With GGA-PBEsol, we obtain for Cu₃AgO₄ (space group #69) a volume of the conventional unit cell of 369.3 Å³, a number of atoms in the cell of 32 and a volume per atom of 11.54 Å³.